[r2SCAN] Mg₂CrVN₄ (magnesium chromium vanadium nitride) (P2/m): unit cell volume = 73.20 Å³, number of formula units Z = 1
[PBE] NbVNi intermetallic (Cmcm): unit cell volume (Z = 8) = 338.6 Å³
[rev-vdW-DF2] tellurium (P4/mmm): unit cell volume = 33.34 Å³, number of atoms in the cell = 1
[r2SCAN+rVV10] Rb4HgPu3S8 (R-3m): unit cell volume (hexagonal axes, Z = 3) = 1326 Å³
[PET-OMat-S (machine-learned potential)] NiCuSn₄ intermetallic (P4/mmm): unit cell volume = 131.2 Å³, number of atoms in the cell = 6
[PBEsol] LiCu2AgZrSe4 (P-42m): unit cell volume (Z = 1) = 201.2 Å³
[PBEsol] CaLaAuGa intermetallic (P-43m): unit cell volume (16 atoms) = 394.5 Å³, volume per atom = 24.66 Å³
[PBE] CdVBi2 (R-3m): unit cell volume (hexagonal axes, 12 atoms) = 316.3 Å³
[PBE+D3(BJ)] VAsBr (P3m1): unit cell volume = 58.14 Å³, number of atoms in the cell = 3, volume per atom = 19.38 Å³
[HSE06] wurtzite zinc selenide (P6₃mc): unit cell volume = 92.80 Å³, number of formula units Z = 2
[r2SCAN] Sb2P5O16 (Pc): unit cell volume = 757.2 Å³, number of atoms in the cell = 46
[SevenNet-l3i5+D3(BJ) (machine-learned potential)] BaSr₃O₈ (barium strontium oxide) (Immm): unit cell volume = 354.4 Å³, number of formula units Z = 2, volume per atom = 14.77 Å³
[r2SCAN] YSc₄AlN₆ (yttrium scandium aluminum nitride) (P-3m1): unit cell volume (12 atoms) = 137.4 Å³
[r2SCAN+rVV10] In32SiP31 (P-43m): unit cell volume (Z = 1) = 1635 Å³, volume per atom = 25.55 Å³
[PBEsol] MgZn₂WN₄ (magnesium zinc tungsten nitride) (I-42m): unit cell volume = 196.3 Å³, number of atoms in the cell = 16, volume per atom = 12.27 Å³
[r2SCAN+U] CuCoB₂O₅ (P-1): unit cell volume = 175.9 Å³, number of atoms in the cell = 18, volume per atom = 9.770 Å³
[PBE] ScAlN2 (P4/mmm): unit cell volume = 40.68 Å³, number of formula units Z = 1
[PET-OMAD-S (machine-learned potential)] Hf3VC2N2 (R3m): unit cell volume (hexagonal axes) = 264.8 Å³, number of atoms in the cell = 24
[r2SCAN+rVV10] Sb₃Te₂ (R-3m): unit cell volume (hexagonal axes, 15 atoms) = 468.6 Å³
[HSE06] WAgNi₄ intermetallic (F-43m): unit cell volume (24 atoms) = 289.1 Å³
[r2SCAN] Cs₂Mg(TeO₃)₂ (R-3m): unit cell volume (hexagonal axes, Z = 3) = 628.0 Å³
[r2SCAN] Ba₂Al₂P₂O (I4/mmm): unit cell volume (14 atoms) = 336.7 Å³
[vdW-DF3-opt1] AlPSiS (P3m1): unit cell volume (4 atoms) = 84.84 Å³
[CHGNet 0.3.0 (machine-learned potential)] hcp nickel: unit cell volume = 21.47 Å³, number of atoms in the cell = 2